* Zn2TeSe in P3m1, Te on Zn's site, site 1b at 1/3 2/3 0.47: hybrid DFT (HSE06) (remark: further charges may be stable) transition level above valence band (+2/+1) 0.22 eV, transition level below conduction band (+2/+1) 1.28 eV, transition level above valence band (+1/0) 0.55 eV, transition level below conduction band (+1/0) 0.95 eV, transition level above valence band (0/-2) 1.18 eV, transition level below conduction band (0/-2) 0.32 eV
* benitoite-type BaTiGe3O9: r²SCAN shifted to the HSE06 gap onset of direct absorption at 1 per μm 5.13 eV, computed onset above band gap 0.11 eV, onset of direct absorption at 10 per μm 5.36 eV, direct absorption at 589 nm 0.00 per μm, efficiency of an ideal solar cell 0.5 μm thick by direct absorption 0.0 %
* MgPdAg in Cm: DFT (r2SCAN) unscreened plasma energy of free electrons 6.52 eV, least unscreened plasma energy over polarisations 5.12 eV, plasmonic quality −ε1/ε2 at 633 nm 0.94, sunlight absorbed by an opaque piece 28 %, daylight through a 10 nm film 38 %, width of hyperbolic range 0.00 eV
* orthorhombic ScInZnSe3 in Cmcm, no. 63, (010)-plane biaxial strain: +1%: DFT (r2SCAN) volume 25 Å³/atom
* monoclinic MnIrPt6 in C2/m, no. 12, Mössbauer signal from 193Ir nuclei: DFT (r2SCAN) isomer shift against Ir metal (Ir) -0.75 mm/s
* tetragonal Zn2NiO4 in P4122, no. 91, gap: HSE06, wavelength: 589, thickness: 500: r²SCAN with independent particles and HSE06's gap, at long wavelengths long-wave refractive index by independent particles 2.69, long-wave birefringence by independent particles 0.016
* orthorhombic CsRbAu2O4 in Amm2, no. 38, pressure: 3 GPa: hybrid DFT (HSE06) lowest optical phonon at the zone centre (negative if imaginary) 52.35 cm⁻¹
* monoclinic LiSbO2 in P21/c, no. 14: r²SCAN+rVV10 mean Bader basin volume (Li) 3.0 Å³, mean Bader basin volume (Sb) 23.7 Å³, mean Bader basin volume (O) 16.2 Å³
* Cs5CuBi2 in R-3m, (11-20) surface, 12.9 Å film: MACE-MPA-0 (machine-learned potential) surface energy 0.1 J/m2
* orthorhombic Ag2HgSiSe2S2 in Fmm2, no. 42: r²SCAN + spin-orbit coupling (remark: The undoped crystal's own electrons and holes change the coefficient by 10 μV/K or more up to 10¹⁸ per cm³ at 600 K and up to 10¹⁹ at 900 K, and the second set's often at heavier doping and lower temperature too. Those values, of which some even have their sign reversed, hang on the gap, and on giving electrons and holes the same relaxation time. r2SCAN usually makes a gap too narrow. HSE06 gives these bands a gap of 1.08 eV) undoped Seebeck coefficient (300 K) -515 μV/K, undoped Seebeck coefficient (600 K) -266 μV/K, undoped Seebeck coefficient (900 K) -191 μV/K
* monoclinic InSe, T = 600 K: r²SCAN+rVV10 frequency below which heat is carried (50%) 37 cm-1, frequency below which heat is carried (90%) 85 cm-1
* β-MnTe2O5: r²SCAN+U highest phonon frequency 786 cm-1, mean phonon frequency 313 cm-1, Debye temperature of the mean phonon frequency 600 K, widest phonon gap 59 cm-1, zero point energy 58.2 meV/atom, isochoric specific heat at 298 K 0.410 J/(g K)